Calculated properties

[r2SCAN+rVV10] Ba4Bi2S (I4/mmm): electron mass (in the ab plane) = 0.28 m_e, electron mass (along c) = 1.6 m_e
[r2SCAN+rVV10] PbAtBr2 (C2/m): electron mass (at 11° from the normal to the ab plane) = 1.1 m_e, electron mass (along b) = 8.7 m_e, electron mass (at 11° from a) = 9.1 m_e